Computed values

Formula  Symmetry  Functional  Volume of the conventional unit cell (Z = 2) [Å³]
tetragonal Hf2 Mg2 Nb1  I4/mmm  DFT-r2SCAN  213.8